DFT results

compound	space group	case	functional	remark	energy difference ΔE relative to the ferromagnetically initialised solution [meV per Cr atom]
Cr2Pd3Pt5	Pm	spins alternating (001) planes	HSE12s	doubtful	-23.48